DFT results

We ran DFT-r2SCAN on double perovskite Ba2MgWO6 [Fm-3m] and found that its Poisson's ratio (Hill average) is 0.248, its longitudinal speed of sound in a polycrystal is 5.864 km/s, its transverse speed of sound in a polycrystal is 3.394 km/s and its elastic Debye temperature is 472.8 K.